Calculated properties

## Na₄FeNi₃O₈ [#12]
r²SCAN results
remark: other calculations of this phase find no net moment
total spin moment: 8.0 μB/formula unit

## Ba₃BiO₅ [#83]
r2SCAN+rVV10 results
total spin moment: 0.00 μB/formula unit

## MnPt₃ [#123]
LDA results
remark: not the ground state
total spin moment: 3.49 μB/formula unit

## holmium oxide chloride (HoOCl) [#59]
r2SCAN+rVV10 results
remark: 4f moments left out
total spin moment: 0.00 μB/formula unit

## Li₆Bi₇Te₁₄ [#148]
r2SCAN+rVV10 results
total spin moment: 0.00 μB/formula unit

## Rh₂GeTe₂ [#164]
r2SCAN+rVV10 results
total spin moment: 0.00 μB/formula unit

## In₃₂Sb₂Te₁₅S₃₁ [#1]
HSEsol results
total spin moment: 0.00 μB/formula unit

## Pt₂VTeSe₅ [#8]
WC results
remark: another spin order may be lower
total spin moment: 0.94 μB/formula unit

## Fe₃CoNi₈ [#65]
HSE06 results
remark: another spin order may be lower
total spin moment: 17.81 μB/formula unit

## NaGdSiS4 [P21/c]
r²SCAN results
remark: the magnetic order is undecided
total spin moment: 0.00 μB/formula unit

## LaO2 [C2/m]
r²SCAN results
remark: the magnetic order is undecided
total spin moment: 0.3 μB/formula unit

## Ca2CrTaO6 [C2/m]
PBEsol results
remark: other calculations of this phase find no net moment
total spin moment: 3.0 μB/formula unit

## B2 barium monotelluride
HSEsol results
total spin moment: 0.00 μB/formula unit

## BaCrN₂ [#64]
r²SCAN results
total spin moment: 0.00 μB/formula unit

## SrIr₂As₂ [#139]
r²SCAN results
total spin moment: 0.00 μB/formula unit

## FeNi4Ge3 [P4/mmm]
HSE06 results
remark: another spin order may be lower
total spin moment: 4.57 μB/formula unit

## Li₂Nd₃In₄ [#38]
r²SCAN results
remark: 4f moments left out
total spin moment: 0.00 μB/formula unit

## LiAl₂PN₄ [#121]
r²SCAN results
total spin moment: 0.00 μB/formula unit

## Ti₅V₂O₁₃ [#2]
r2SCAN+U results
remark: the magnetic order is undecided
total spin moment: 4.0 μB/formula unit

## tavorite FeSO₄F [#15]
PBEsol results
remark: not the ground state
total spin moment: 5.00 μB/formula unit

## SrRh2 [Fd-3m]
PBE results
total spin moment: 0.00 μB/formula unit

## silicon(IV) selenide (SiSe₂) [#72]
HSE06+D3 results
total spin moment: 0.00 μB/formula unit

## ZnCuSn₂O₆ [#146]
r²SCAN results
remark: another spin order may be lower
total spin moment: 1.0 μB/formula unit

## Ni₂TaPO₇ [#8]
PBEsol+SOC results
remark: not the ground state
total spin moment: 3.99 μB/formula unit

## YGaAl [#187]
LDA results
total spin moment: 0.00 μB/formula unit

## La₇AgBr₁₂ [#148]
r2SCAN+rVV10 results
total spin moment: 0.00 μB/formula unit

## Sc₃TeI₇ [#156]
r2SCAN+rVV10 results
total spin moment: 0.00 μB/formula unit

## LiF [Cmc21]
r²SCAN results
total spin moment: 0.00 μB/formula unit

## Nb₂MoCo [#123]
r²SCAN results
total spin moment: 1.35 μB/formula unit

## Ti₂VIr₂CuGa₂ [#115]
PBEsol results
remark: another spin order may be lower
total spin moment: 1.84 μB/formula unit

## RaGeO₃ [#15]
r2SCAN+rVV10 results
total spin moment: 0.00 μB/formula unit

## Co₄Ag [#166]
r²SCAN results
remark: another spin order may be lower
total spin moment: 7.41 μB/formula unit